First-principles data

Crystal, Space group, Functional, Result
ZrSi3O8, "Fmm2, #42", rigid-ion Morse (force field), conventional cell volume (Z = 4) 1017 Å³
Rb2SiF6, "Fm-3m, #225", r2SCAN, conventional cell volume (Z = 4) 589.7 Å³
Ba3Ti2O7, Imm2, PBEsol, conventional cell volume 336.0 Å³; number of atoms in the cell 24
CaFe2PdO6, "C2/c, #15", r2SCAN, conventional cell volume (Z = 4) 486.8 Å³